First-principles data

Formula	Symmetry	System	Functional	Result
monoclinic Sc3Ir7P4	C2/m	-	DFT-r2SCAN	permittivity at 633 nm (ε1) 11; permittivity at 633 nm (ε2) 21
tetragonal Mn3Pt(101) surface	I4/mmm	Mn-terminated, with Mn and Pt beneath	DFT-r2SCAN	work function 3.68 eV